DFT results

Ba₂SrO₃ (space group Immm) by r2SCAN+rVV10 → net moment per formula unit 0.00 μB
CdI2-type MnI₂ by r2SCAN+D4 (remark: in its own antiferromagnetic order) → net magnetic moment 0.00 μB per formula unit
Cs2MnF2Cl4 (space group I4/mmm) by WC (remark: other calculations of this phase find no net moment) → magnetic moment per formula unit 3.00 μB
alpha-Sr₂VO₄ by PBEsol (remark: other calculations of this phase find no net moment) → total magnetic moment per formula unit 0.82 μB
NaPuF₄ (space group P6̄) by r2SCAN (remark: the magnetic order is undecided) → magnetic moment 1.67 μB per formula unit
Cs₂CeNp₂Se₆ (space group C2/m) by r2SCAN+rVV10 → net magnetic moment 8.00 μB/formula unit
MnCoB₂ (space group Pmn2₁) by PBEsol (remark: other calculations of this phase find no net moment) → total magnetic moment 1.89 μB per formula unit
Gd₂Pd₄Si₃Ge (space group Amm2) by HISS (remark: another spin order may be lower) → net magnetic moment 14.31 μB per formula unit
CsMn2PuCl8 (space group R-3) by r2SCAN+U+rVV10 → net magnetic moment 0.00 μB per formula unit
BaAc₂PtO₅ (space group C2/m) by r2SCAN → net moment per formula unit 0.00 μB
RbPrO₂ (space group R3̄m) by r2SCAN (remark: other calculations of this phase find no net moment) → total spin moment 2.0 μB/formula unit
RuReSiO₈ (space group C222₁) by r2SCAN+rVV10 → total spin moment 0.00 μB/formula unit
Li₂VF₆ (space group P3̄1m) by r2SCAN → magnetic moment 1.00 μB/formula unit
CaRu₂As₂ (space group I4/mmm) by r2SCAN+rVV10 → magnetic moment per formula unit 0.00 μB
Zn₂(NH₂)As (space group Cmcm) by r2SCAN → net moment 0.00 μB/formula unit
L21 YCu₂In by r2SCAN → magnetic moment per formula unit 0.00 μB